DFT results

Calculations on cubic HfCuAgZn (space group F4̄3m) with r2SCAN yield a volume-specific absorption cross-section σ_abs/V of a small sphere in H₂O (400–700 nm) of 19 μm²/μm³ and a volume-specific absorption cross-section σ_abs/V of a small sphere in H₂O (700–1350 nm) of 5.8 μm²/μm³.

With r2SCAN, we obtain for tetragonal TiWIr₆ (space group P4/mmm) a volume-specific absorption cross-section σ_abs/V of a small sphere in H₂O (400–700 nm) of 5.8 μm²/μm³ and a volume-specific absorption cross-section σ_abs/V of a small sphere in H₂O (700–1350 nm) of 2.5 μm²/μm³.

With r2SCAN, we obtain for cubic Pd₂CuAl (space group Fm3̄m) a volume-specific absorption cross-section σ_abs/V of a small sphere in H₂O (400–700 nm) of 29 μm²/μm³ and a volume-specific absorption cross-section σ_abs/V of a small sphere in H₂O (700–1350 nm) of 5.1 μm²/μm³.

Calculations on EuZn2Si2 (space group I4/mmm) with r2SCAN yield a volume-specific absorption cross-section σ_abs/V of a small sphere in H₂O (400–700 nm) of 11 μm²/μm³ and a volume-specific absorption cross-section σ_abs/V of a small sphere in H₂O (700–1350 nm) of 5.5 μm²/μm³.

With r2SCAN, we obtain for Cu3AuZn2 (space group C2/c) a volume-specific absorption cross-section σ_abs/V of a small sphere in H₂O (400–700 nm) of 25 μm²/μm³ and a volume-specific absorption cross-section σ_abs/V of a small sphere in H₂O (700–1350 nm) of 1.6 μm²/μm³.

Calculations on orthorhombic SrIrIn₃Ga (space group Pmma) with r2SCAN yield a volume-specific absorption cross-section σ_abs/V of a small sphere in H₂O (400–700 nm) of 11 μm²/μm³ and a volume-specific absorption cross-section σ_abs/V of a small sphere in H₂O (700–1350 nm) of 4.5 μm²/μm³.

With r2SCAN, we obtain for tetragonal Y₂MgIr₃Si₄ (space group P4̄m2) a volume-specific absorption cross-section σ_abs/V of a small sphere in H₂O (400–700 nm) of 23 μm²/μm³ and a volume-specific absorption cross-section σ_abs/V of a small sphere in H₂O (700–1350 nm) of 5.8 μm²/μm³.

Calculations on orthorhombic SrCaMg₄Pt₂ (space group Amm2) with r2SCAN yield a volume-specific absorption cross-section σ_abs/V of a small sphere in H₂O (400–700 nm) of 31 μm²/μm³ and a volume-specific absorption cross-section σ_abs/V of a small sphere in H₂O (700–1350 nm) of 5.3 μm²/μm³.

Calculations on rhombohedral CaAu₄Ga₂Sn (space group R3̄m) with r2SCAN yield a volume-specific absorption cross-section σ_abs/V of a small sphere in H₂O (400–700 nm) of 11 μm²/μm³ and a volume-specific absorption cross-section σ_abs/V of a small sphere in H₂O (700–1350 nm) of 2.5 μm²/μm³.

Calculations on monoclinic WRhPt₃ (space group C2/c) with r2SCAN yield a volume-specific absorption cross-section σ_abs/V of a small sphere in H₂O (400–700 nm) of 7.4 μm²/μm³ and a volume-specific absorption cross-section σ_abs/V of a small sphere in H₂O (700–1350 nm) of 2.9 μm²/μm³.

Calculations on orthorhombic MgPd₅Pt₂ (space group Pbam) with r2SCAN yield a volume-specific absorption cross-section σ_abs/V of a small sphere in H₂O (400–700 nm) of 15 μm²/μm³ and a volume-specific absorption cross-section σ_abs/V of a small sphere in H₂O (700–1350 nm) of 3.1 μm²/μm³.

With r2SCAN, we obtain for orthorhombic ZrTi₂Ru (space group Immm) a volume-specific absorption cross-section σ_abs/V of a small sphere in H₂O (400–700 nm) of 12 μm²/μm³ and a volume-specific absorption cross-section σ_abs/V of a small sphere in H₂O (700–1350 nm) of 3.8 μm²/μm³.

Calculations on orthorhombic AcZrAsO₂ (space group Cmcm) with r2SCAN yield a volume-specific absorption cross-section σ_abs/V of a small sphere in H₂O (400–700 nm) of 6.7 μm²/μm³ and a volume-specific absorption cross-section σ_abs/V of a small sphere in H₂O (700–1350 nm) of 4.3 μm²/μm³.

With r2SCAN, we obtain for hexagonal NbRuGa (space group P6₃/mmc) a volume-specific absorption cross-section σ_abs/V of a small sphere in H₂O (400–700 nm) of 11 μm²/μm³ and a volume-specific absorption cross-section σ_abs/V of a small sphere in H₂O (700–1350 nm) of 3.8 μm²/μm³.

Calculations on CaLa2Pd2 (space group P4/mbm) with r2SCAN yield a volume-specific absorption cross-section σ_abs/V of a small sphere in H₂O (400–700 nm) of 23 μm²/μm³ and a volume-specific absorption cross-section σ_abs/V of a small sphere in H₂O (700–1350 nm) of 6.4 μm²/μm³.

With r2SCAN, we obtain for orthorhombic La₇Co₂In₂ (space group Cmmm) a volume-specific absorption cross-section σ_abs/V of a small sphere in H₂O (400–700 nm) of 16 μm²/μm³ and a volume-specific absorption cross-section σ_abs/V of a small sphere in H₂O (700–1350 nm) of 5.5 μm²/μm³.

Calculations on tetragonal Mg₉GaSn₂ (space group P4/mmm) with r2SCAN yield a volume-specific absorption cross-section σ_abs/V of a small sphere in H₂O (400–700 nm) of 7.9 μm²/μm³ and a volume-specific absorption cross-section σ_abs/V of a small sphere in H₂O (700–1350 nm) of 3.7 μm²/μm³.

With r2SCAN, we obtain for tetragonal IrPt (space group P4/nmm) a volume-specific absorption cross-section σ_abs/V of a small sphere in H₂O (400–700 nm) of 8.1 μm²/μm³ and a volume-specific absorption cross-section σ_abs/V of a small sphere in H₂O (700–1350 nm) of 1.5 μm²/μm³.

Calculations on tetragonal ScAu₄Zn₃ (space group P4/mmm) with r2SCAN yield a volume-specific absorption cross-section σ_abs/V of a small sphere in H₂O (400–700 nm) of 19 μm²/μm³ and a volume-specific absorption cross-section σ_abs/V of a small sphere in H₂O (700–1350 nm) of 3.3 μm²/μm³.

Calculations on tetragonal Ce₂CrIrP₂O₂ (space group P4̄m2) with r2SCAN yield a volume-specific absorption cross-section σ_abs/V of a small sphere in H₂O (400–700 nm) of 15 μm²/μm³ and a volume-specific absorption cross-section σ_abs/V of a small sphere in H₂O (700–1350 nm) of 8.2 μm²/μm³.

Calculations on orthorhombic ScPtCu₂ (space group Pmmn) with r2SCAN yield a volume-specific absorption cross-section σ_abs/V of a small sphere in H₂O (400–700 nm) of 13 μm²/μm³ and a volume-specific absorption cross-section σ_abs/V of a small sphere in H₂O (700–1350 nm) of 7.4 μm²/μm³.

With r2SCAN, we obtain for monoclinic Sr₃In₄Sn₂ (space group C2/m) a volume-specific absorption cross-section σ_abs/V of a small sphere in H₂O (400–700 nm) of 13 μm²/μm³ and a volume-specific absorption cross-section σ_abs/V of a small sphere in H₂O (700–1350 nm) of 2.6 μm²/μm³.

With r2SCAN, we obtain for Fe2P (space group P-62m) a volume-specific absorption cross-section σ_abs/V of a small sphere in H₂O (400–700 nm) of 12 μm²/μm³ and a volume-specific absorption cross-section σ_abs/V of a small sphere in H₂O (700–1350 nm) of 3.2 μm²/μm³.

With r2SCAN, we obtain for rhombohedral Ca₃Pd₇Au₂ (space group R3̄m) a volume-specific absorption cross-section σ_abs/V of a small sphere in H₂O (400–700 nm) of 20 μm²/μm³ and a volume-specific absorption cross-section σ_abs/V of a small sphere in H₂O (700–1350 nm) of 4.2 μm²/μm³.

Calculations on orthorhombic Ru₂ZnSi (space group Cmcm) with r2SCAN yield a volume-specific absorption cross-section σ_abs/V of a small sphere in H₂O (400–700 nm) of 16 μm²/μm³ and a volume-specific absorption cross-section σ_abs/V of a small sphere in H₂O (700–1350 nm) of 4.8 μm²/μm³.

With r2SCAN, we obtain for monoclinic Ca₃AuZn₃ (space group C2/m) a volume-specific absorption cross-section σ_abs/V of a small sphere in H₂O (400–700 nm) of 32 μm²/μm³ and a volume-specific absorption cross-section σ_abs/V of a small sphere in H₂O (700–1350 nm) of 4.3 μm²/μm³.

Calculations on tetragonal Sr₂Au₃Al₄Sb (space group P4̄m2) with r2SCAN yield a volume-specific absorption cross-section σ_abs/V of a small sphere in H₂O (400–700 nm) of 17 μm²/μm³ and a volume-specific absorption cross-section σ_abs/V of a small sphere in H₂O (700–1350 nm) of 5.9 μm²/μm³.

Calculations on Nb7Ru6B8 (space group P6/m) with r2SCAN yield a volume-specific absorption cross-section σ_abs/V of a small sphere in H₂O (400–700 nm) of 8.3 μm²/μm³ and a volume-specific absorption cross-section σ_abs/V of a small sphere in H₂O (700–1350 nm) of 2.8 μm²/μm³.

With r²SCAN+rVV10, we obtain for tetragonal In₂SbTe (space group P4/mmm) a volume-specific absorption cross-section σ_abs/V of a small sphere in H₂O (400–700 nm) of 11 μm²/μm³ and a volume-specific absorption cross-section σ_abs/V of a small sphere in H₂O (700–1350 nm) of 6.7 μm²/μm³.

Calculations on hexagonal Mg₂In (space group P6̄2m) with r2SCAN yield a volume-specific absorption cross-section σ_abs/V of a small sphere in H₂O (400–700 nm) of 6.2 μm²/μm³ and a volume-specific absorption cross-section σ_abs/V of a small sphere in H₂O (700–1350 nm) of 2.3 μm²/μm³.

With r2SCAN, we obtain for Cu7Zn2Al2 (space group Imm2) a volume-specific absorption cross-section σ_abs/V of a small sphere in H₂O (400–700 nm) of 19 μm²/μm³ and a volume-specific absorption cross-section σ_abs/V of a small sphere in H₂O (700–1350 nm) of 3.8 μm²/μm³.

Calculations on monoclinic AuSb₂As (space group Cm) with r2SCAN yield a volume-specific absorption cross-section σ_abs/V of a small sphere in H₂O (400–700 nm) of 7.5 μm²/μm³ and a volume-specific absorption cross-section σ_abs/V of a small sphere in H₂O (700–1350 nm) of 2.8 μm²/μm³.